Simulation summary

Formula & Symmetry & Method & Result \\
\hline
niobium pentafluoride (NbF5) & No. 12 & vdW-DF2 & unit-cell volume (Z = 8) 712.8 Å³ \\
C10H6O2 & No. 2 & HSE06+D3 & unit-cell volume (Z = 2) 366.0 Å³ \\
ordered NaTa0.5Nb0.5O3 & No. 146 & SevenNet-0 (machine-learned potential) & unit-cell volume (hexagonal axes, 30 atoms) 371.7 Å³; volume per atom 12.39 Å³ \\
ZnAu2Cl4 (zinc gold chloride) & No. 82 & r2SCAN+rVV10 & unit-cell volume (Z = 2) 328.4 Å³; volume per atom 23.46 Å³ \\